r2SCAN+U+rVV10 gives MnTa2F12 in P-1 a ratio of bulk to shear moduli (K/G) of 1.53, a longitudinal acoustic velocity of 2.80 km s⁻¹, a shear wave velocity of 1.66 km s⁻¹, an average sound speed v_avg of 1.83 km s⁻¹, a Debye temperature T_D of 229 K and a minimum phonon thermal conductivity of 0.60 W/(m·K).
r2SCAN predicts that YPb₂ in Cmcm (remark: metallic, and in good metals electrons carry most of the heat) has a ratio of bulk to shear moduli (K/G) of 1.82, a longitudinal acoustic velocity of 3.17 km s⁻¹, a shear wave velocity of 1.78 km s⁻¹, an average sound speed v_avg of 1.98 km s⁻¹, a Debye temperature T_D of 193 K and a minimum phonon thermal conductivity of 0.40 W/(m·K).
r2SCAN predicts that Ta3NbS6 in P6322 has a ratio of bulk to shear moduli (K/G) of 1.42, a longitudinal acoustic velocity of 5.32 km s⁻¹, a shear wave velocity of 3.21 km s⁻¹, an average sound speed v_avg of 3.55 km s⁻¹, a Debye temperature T_D of 400 K and a minimum phonon thermal conductivity of 0.94 W/(m·K).
r2SCAN gives CaIrAl5 in P4/mmm (remark: metallic, and in good metals electrons carry most of the heat) a ratio of bulk to shear moduli (K/G) of 1.35, a longitudinal acoustic velocity of 6.19 km s⁻¹, a shear wave velocity of 3.78 km s⁻¹, an average sound speed v_avg of 4.18 km s⁻¹, a Debye temperature T_D of 473 K and a minimum phonon thermal conductivity of 1.1 W/(m·K).
r2SCAN+U gives AgMo₃O₄(PO₄)₃ in P1̄ a ratio of bulk to shear moduli (K/G) of 2.11, a longitudinal acoustic velocity of 4.83 km s⁻¹, a shear wave velocity of 2.60 km s⁻¹, an average sound speed v_avg of 2.91 km s⁻¹, a Debye temperature T_D of 366 K and a minimum phonon thermal conductivity of 1.0 W/(m·K).
r2SCAN predicts that La3CuZn2 in P4/mmm (remark: metallic, and in good metals electrons carry most of the heat) has a ratio of bulk to shear moduli (K/G) of 2.10, a longitudinal acoustic velocity of 3.58 km s⁻¹, a shear wave velocity of 1.93 km s⁻¹, an average sound speed v_avg of 2.16 km s⁻¹, a Debye temperature T_D of 218 K and a minimum phonon thermal conductivity of 0.48 W/(m·K).
r2SCAN gives Hf4ZrRu5 in P4/mmm (remark: metallic, and in good metals electrons carry most of the heat) a ratio of bulk to shear moduli (K/G) of 1.97, a longitudinal acoustic velocity of 5.18 km s⁻¹, a shear wave velocity of 2.85 km s⁻¹, an average sound speed v_avg of 3.18 km s⁻¹, a Debye temperature T_D of 369 K and a minimum phonon thermal conductivity of 0.92 W/(m·K).
r2SCAN gives SrCa₃Sn₁₂ in P4/mmm (remark: metallic, and in good metals electrons carry most of the heat) a ratio of bulk to shear moduli (K/G) of 1.84, a longitudinal acoustic velocity of 3.65 km s⁻¹, a shear wave velocity of 2.05 km s⁻¹, an average sound speed v_avg of 2.28 km s⁻¹, a Debye temperature T_D of 226 K and a minimum phonon thermal conductivity of 0.48 W/(m·K).
r2SCAN predicts that otavite (CdCO₃) in R3̄c has a ratio of bulk to shear moduli (K/G) of 2.96, a longitudinal acoustic velocity of 5.57 km s⁻¹, a shear wave velocity of 2.69 km s⁻¹, an average sound speed v_avg of 3.02 km s⁻¹, a Debye temperature T_D of 398 K and a minimum phonon thermal conductivity of 1.2 W/(m·K).
r2SCAN+rVV10 predicts that CoRuS₂ in P4̄m2 (remark: metallic, and in good metals electrons carry most of the heat) has a ratio of bulk to shear moduli (K/G) of 1.61, a longitudinal acoustic velocity of 4.52 km s⁻¹, a shear wave velocity of 2.63 km s⁻¹, an average sound speed v_avg of 2.92 km s⁻¹, a Debye temperature T_D of 339 K and a minimum phonon thermal conductivity of 0.83 W/(m·K).
r2SCAN+rVV10 predicts that Mg₂Al₂Po₅ in P3̄m1 has a ratio of bulk to shear moduli (K/G) of 1.98, a longitudinal acoustic velocity of 2.77 km s⁻¹, a shear wave velocity of 1.52 km s⁻¹, an average sound speed v_avg of 1.70 km s⁻¹, a Debye temperature T_D of 158 K and a minimum phonon thermal conductivity of 0.32 W/(m·K).
r2SCAN gives Cr3FeB2 in Fmm2 (remark: metallic, and in good metals electrons carry most of the heat) a ratio of bulk to shear moduli (K/G) of 1.31, a longitudinal acoustic velocity of 8.45 km s⁻¹, a shear wave velocity of 5.20 km s⁻¹, an average sound speed v_avg of 5.73 km s⁻¹, a Debye temperature T_D of 815 K and a minimum phonon thermal conductivity of 2.4 W/(m·K).
r2SCAN gives Y₃Co₂Ga₉ in Immm (remark: metallic, and in good metals electrons carry most of the heat) a ratio of bulk to shear moduli (K/G) of 1.39, a longitudinal acoustic velocity of 5.18 km s⁻¹, a shear wave velocity of 3.14 km s⁻¹, an average sound speed v_avg of 3.47 km s⁻¹, a Debye temperature T_D of 401 K and a minimum phonon thermal conductivity of 0.96 W/(m·K).
r2SCAN+rVV10 gives La₆GeP₂S₃ in C2/m (remark: metallic, and in good metals electrons carry most of the heat) a ratio of bulk to shear moduli (K/G) of 1.71, a longitudinal acoustic velocity of 5.03 km s⁻¹, a shear wave velocity of 2.88 km s⁻¹, an average sound speed v_avg of 3.20 km s⁻¹, a Debye temperature T_D of 317 K and a minimum phonon thermal conductivity of 0.67 W/(m·K).
r2SCAN gives Y₄C₂TeS in P6̄m2 (remark: metallic, and in good metals electrons carry most of the heat) a ratio of bulk to shear moduli (K/G) of 1.51, a longitudinal acoustic velocity of 5.91 km s⁻¹, a shear wave velocity of 3.50 km s⁻¹, an average sound speed v_avg of 3.88 km s⁻¹, a Debye temperature T_D of 420 K and a minimum phonon thermal conductivity of 0.95 W/(m·K).
r2SCAN+U gives SrMo₂O₂(P₂O₇)₂ in P2₁/c a ratio of bulk to shear moduli (K/G) of 2.16, a longitudinal acoustic velocity of 5.86 km s⁻¹, a shear wave velocity of 3.14 km s⁻¹, an average sound speed v_avg of 3.50 km s⁻¹, a Debye temperature T_D of 446 K and a minimum phonon thermal conductivity of 1.2 W/(m·K).
r2SCAN gives BaAg₂TiS₄ in I222 a ratio of bulk to shear moduli (K/G) of 2.79, a longitudinal acoustic velocity of 3.65 km s⁻¹, a shear wave velocity of 1.80 km s⁻¹, an average sound speed v_avg of 2.02 km s⁻¹, a Debye temperature T_D of 208 K and a minimum phonon thermal conductivity of 0.48 W/(m·K).
r2SCAN predicts that Ni₂RhPdSi₂ in P4mm (remark: metallic, and in good metals electrons carry most of the heat) has a ratio of bulk to shear moduli (K/G) of 2.80, a longitudinal acoustic velocity of 6.15 km s⁻¹, a shear wave velocity of 3.03 km s⁻¹, an average sound speed v_avg of 3.40 km s⁻¹, a Debye temperature T_D of 439 K and a minimum phonon thermal conductivity of 1.3 W/(m·K).
r2SCAN+rVV10 gives Sr4SnSe5 in I4 a ratio of bulk to shear moduli (K/G) of 1.62, a longitudinal acoustic velocity of 4.14 km s⁻¹, a shear wave velocity of 2.41 km s⁻¹, an average sound speed v_avg of 2.67 km s⁻¹, a Debye temperature T_D of 256 K and a minimum phonon thermal conductivity of 0.52 W/(m·K).
r2SCAN predicts that BiPdS in P2₁3 (remark: metallic, and in good metals electrons carry most of the heat) has a ratio of bulk to shear moduli (K/G) of 2.79, a longitudinal acoustic velocity of 3.86 km s⁻¹, a shear wave velocity of 1.90 km s⁻¹, an average sound speed v_avg of 2.14 km s⁻¹, a Debye temperature T_D of 229 K and a minimum phonon thermal conductivity of 0.56 W/(m·K).
r2SCAN gives V6Ni16Si7 in Fm-3m (remark: metallic, and in good metals electrons carry most of the heat) a ratio of bulk to shear moduli (K/G) of 1.89, a longitudinal acoustic velocity of 6.91 km s⁻¹, a shear wave velocity of 3.84 km s⁻¹, an average sound speed v_avg of 4.28 km s⁻¹, a Debye temperature T_D of 565 K and a minimum phonon thermal conductivity of 1.6 W/(m·K).
r2SCAN predicts that Sc₆AgIn₅ in Cmmm (remark: metallic, and in good metals electrons carry most of the heat) has a ratio of bulk to shear moduli (K/G) of 2.10, a longitudinal acoustic velocity of 4.49 km s⁻¹, a shear wave velocity of 2.42 km s⁻¹, an average sound speed v_avg of 2.71 km s⁻¹, a Debye temperature T_D of 288 K and a minimum phonon thermal conductivity of 0.66 W/(m·K).
r2SCAN+U predicts that Ba₂VO₄ in P2₁/c has a ratio of bulk to shear moduli (K/G) of 2.10, a longitudinal acoustic velocity of 4.60 km s⁻¹, a shear wave velocity of 2.48 km s⁻¹, an average sound speed v_avg of 2.77 km s⁻¹, a Debye temperature T_D of 319 K and a minimum phonon thermal conductivity of 0.79 W/(m·K).
r2SCAN+rVV10 predicts that YPSe₂S₂ in P1̄ has a ratio of bulk to shear moduli (K/G) of 1.75, a longitudinal acoustic velocity of 3.20 km s⁻¹, a shear wave velocity of 1.82 km s⁻¹, an average sound speed v_avg of 2.02 km s⁻¹, a Debye temperature T_D of 205 K and a minimum phonon thermal conductivity of 0.44 W/(m·K).
r2SCAN predicts that Ba₂CdUO₆ in Fm3̄m has a ratio of bulk to shear moduli (K/G) of 2.32, a longitudinal acoustic velocity of 4.94 km s⁻¹, a shear wave velocity of 2.58 km s⁻¹, an average sound speed v_avg of 2.89 km s⁻¹, a Debye temperature T_D of 340 K and a minimum phonon thermal conductivity of 0.88 W/(m·K).
r2SCAN+rVV10 gives C₆H₁₅NO₄ in P3̄ a ratio of bulk to shear moduli (K/G) of 1.58, a longitudinal acoustic velocity of 4.75 km s⁻¹, a shear wave velocity of 2.78 km s⁻¹, an average sound speed v_avg of 3.09 km s⁻¹, a Debye temperature T_D of 476 K and a minimum phonon thermal conductivity of 1.5 W/(m·K).
r2SCAN predicts that HfNi4Ru in F-43m (remark: metallic, and in good metals electrons carry most of the heat) has a ratio of bulk to shear moduli (K/G) of 2.03, a longitudinal acoustic velocity of 5.55 km s⁻¹, a shear wave velocity of 3.03 km s⁻¹, an average sound speed v_avg of 3.38 km s⁻¹, a Debye temperature T_D of 433 K and a minimum phonon thermal conductivity of 1.2 W/(m·K).
r2SCAN predicts that YMgNi in C2/m (remark: metallic, and in good metals electrons carry most of the heat) has a ratio of bulk to shear moduli (K/G) of 2.58, a longitudinal acoustic velocity of 4.58 km s⁻¹, a shear wave velocity of 2.32 km s⁻¹, an average sound speed v_avg of 2.60 km s⁻¹, a Debye temperature T_D of 282 K and a minimum phonon thermal conductivity of 0.68 W/(m·K).
r2SCAN gives YBiSiO₅ in Pbca a ratio of bulk to shear moduli (K/G) of 1.90, a longitudinal acoustic velocity of 5.66 km s⁻¹, a shear wave velocity of 3.15 km s⁻¹, an average sound speed v_avg of 3.51 km s⁻¹, a Debye temperature T_D of 440 K and a minimum phonon thermal conductivity of 1.2 W/(m·K).
r2SCAN predicts that HfTiMoRh in P4mm (remark: metallic, and in good metals electrons carry most of the heat) has a ratio of bulk to shear moduli (K/G) of 3.21, a longitudinal acoustic velocity of 4.94 km s⁻¹, a shear wave velocity of 2.32 km s⁻¹, an average sound speed v_avg of 2.61 km s⁻¹, a Debye temperature T_D of 306 K and a minimum phonon thermal conductivity of 0.83 W/(m·K).
r2SCAN+rVV10 predicts that K₃SrCe₂S₆ in C2/m has a ratio of bulk to shear moduli (K/G) of 1.65, a longitudinal acoustic velocity of 4.72 km s⁻¹, a shear wave velocity of 2.73 km s⁻¹, an average sound speed v_avg of 3.03 km s⁻¹, a Debye temperature T_D of 298 K and a minimum phonon thermal conductivity of 0.62 W/(m·K).
r2SCAN predicts that Y₂Co₂In in Immm (remark: metallic, and in good metals electrons carry most of the heat) has a ratio of bulk to shear moduli (K/G) of 2.01, a longitudinal acoustic velocity of 4.23 km s⁻¹, a shear wave velocity of 2.32 km s⁻¹, an average sound speed v_avg of 2.58 km s⁻¹, a Debye temperature T_D of 280 K and a minimum phonon thermal conductivity of 0.66 W/(m·K).